First-principles data

When HfMnIr2 (space group Pmmm) is calculated with DFT-r2SCAN, the average QTAIM atomic volume of Hf is 11.7 Å^3, the average QTAIM atomic volume of Mn is 10.3 Å^3 and the average QTAIM atomic volume of Ir is 20.5 Å^3.